Crystal & Symmetry & System & Theory & Remark & Cleavage energy Ecl [J/m^2] \\
\hline
monoclinic C1 I1 Y1 & C2/m & free-standing 2D crystal, 1-layer & PBE+D3(BJ) & - & 0.28 \\
orthorhombic iron(III) oxychloride & Pmmn & free-standing 2D crystal, 3 monolayers & rVV10 & not the ground state & 0.32 \\